Calculated properties

| Formula | Symmetry | System | Functional | Remark | Result |
|---|---|---|---|---|---|
| wurtzite gallium(III) nitride | P6_3mc | nearest-neighbor Fe_Ga–Sc_Ga pair | DFT-HSE06 | - | binding energy (positive if they attract) (Fermi level at the valence band's top) 0.06 eV; binding energy (positive if they attract) (Fermi level at mid-gap) 0.04 eV; binding energy (positive if they attract) (Fermi level at the conduction band's bottom) 0.09 eV; binding energy (positive if they attract) (between neutral defects) 0.04 eV |
| baddeleyite-type hafnium dioxide | - | nearest-neighbor W_Hf–V_O pair | DFT-r2SCAN | some electrons of W_Hf–v_O(-3) may be the host's own | binding energy (positive if they attract) (W_Hf(-1) + v_O(-2) → W_Hf–v_O(-3)) 2.32 eV |
| cubic indium sesquioxide | - | nearest-neighbor C_O–W_In pair | DFT-r2SCAN | C_O–W_In(+5) has rearranged away from the named sites; the host may rearrange around C_O–W_In(+5); C_O–W_In(+5) may not be converged; a level of C_O–W_In may be missing | binding energy (positive if they attract) (C_O(+2) + W_In(+3) → C_O–W_In(+5)) -1.58 eV |
| hexagonal boron nitride | - | nearest-neighbor B_N–B_N pair | PBE0 | - | binding energy (positive if they attract) (B_N(0) + B_N(0) → B_N–B_N(0)) 3.15 eV; binding energy (positive if they attract) (B_N(-1) + B_N(0) → B_N–B_N(-1)) 2.65 eV; binding energy (positive if they attract) (B_N(-1) + B_N(-1) → B_N–B_N(-2)) 1.06 eV |
| hafnium zirconate (HfZrO4) | Pc | nearest-neighbor F_O–Y_Zr pair, long-range-ordered alloy | DFT-HSE06 | - | binding energy (positive if they attract) (Fermi level at mid-gap) 0.40 eV; binding energy (positive if they attract) (between neutral defects) 5.07 eV |
| wurtzite zinc(II) oxide | - | nearest-neighbor N_O–V_Zn pair | DFT-r2SCAN | N_O–v_Zn(+3) can rearrange into a lower defect; N_O–v_Zn can rearrange into a lower defect; the host may rearrange around N_O(+3) | binding energy (positive if they attract) (N_O(+3) + v_Zn(0) → N_O–v_Zn(+3)) 4.15 eV |
| rhombohedral lanthanum aluminum oxide | R-3c | nearest-neighbor F_O–F_O pair | PBE0 | - | binding energy (positive if they attract) (F_O(+1) + F_O(+1) → F_O–F_O(+2)) -0.21 eV |
| diamond cubic Si | Fd-3m | Al on Si's site next to Te on Si's site | DFT-r2SCAN | - | binding energy (positive if they attract) (Al_Si(-1) + Te_Si(+2) → Al_Si–Te_Si(+1)) 1.29 eV; binding energy (positive if they attract) (Al_Si(-1) + Te_Si(+1) → Al_Si–Te_Si(0)) 0.97 eV |
| B1 magnesia | - | nearest-neighbor N_O–Ti_Mg pair | DFT-HSE06 | - | binding energy (positive if they attract) (N_O(0) + Ti_Mg(+2) → N_O–Ti_Mg(+2)) 0.31 eV; binding energy (positive if they attract) (N_O(-1) + Ti_Mg(+2) → N_O–Ti_Mg(+1)) 2.37 eV; binding energy (positive if they attract) (N_O(-1) + Ti_Mg(+1) → N_O–Ti_Mg(0)) 1.38 eV; binding energy (positive if they attract) (N_O(-1) + Ti_Mg(0) → N_O–Ti_Mg(-1)) 0.22 eV |
| beta-Si3N4 | P63/m | Al on Si's site next to interstitial O | DFT-HSE06 | - | binding energy (positive if they attract) (Fermi level at the valence band's top) 0.50 eV; binding energy (positive if they attract) (between neutral defects) 0.52 eV |
| carbon (C) | Fd-3m | nearest-neighbor Al_C–V_C pair | DFT-HSE06 | - | binding energy (positive if they attract) (Fermi level at the valence band's top) 6.59 eV; binding energy (positive if they attract) (Fermi level at mid-gap) 6.38 eV; binding energy (positive if they attract) (between neutral defects) 7.21 eV |
| monoclinic zirconium oxide | - | nearest-neighbor Ga_Zr–Hf_Zr pair | DFT-HSE06 | - | binding energy (positive if they attract) (Fermi level at mid-gap) 0.01 eV; binding energy (positive if they attract) (Fermi level at the conduction band's bottom) 0.01 eV; binding energy (positive if they attract) (between neutral defects) 0.01 eV |
| zircon-type hafnium orthosilicate | - | nearest-neighbor Ti_Hf–H_i pair | DFT-r2SCAN | - | binding energy (positive if they attract) (Ti_Hf(0) + H_i(+1) → Ti_Hf–H_i(+1)) 0.24 eV; binding energy (positive if they attract) (Ti_Hf(-1) + H_i(+1) → Ti_Hf–H_i(0)) 0.71 eV; binding energy (positive if they attract) (Ti_Hf(-1) + H_i(-1) → Ti_Hf–H_i(-2)) -0.27 eV; binding energy (positive if they attract) (Ti_Hf(-2) + H_i(-1) → Ti_Hf–H_i(-3)) -0.43 eV |
| diamond-cubic germanium | Fd-3m | nearest-neighbor N_Ge–S_Ge pair | DFT-HSE06 | - | binding energy (positive if they attract) (N_Ge(0) + S_Ge(+1) → N_Ge–S_Ge(+1)) 2.29 eV |
| beta-gallia | C2/m | nearest-neighbor V_Ga–H_i pair | DFT-HSE06 | v_Ga–H_i(+2) can rearrange into a lower defect; the host may rearrange around v_Ga–H_i(+2); v_Ga–H_i can rearrange into a lower defect; v_Ga(+2) can rearrange into a lower defect; the host may rearrange around v_Ga(+2); v_Ga can rearrange into a lower defect | binding energy (positive if they attract) (Fermi level at the host's own trapped hole's level) 1.04 eV |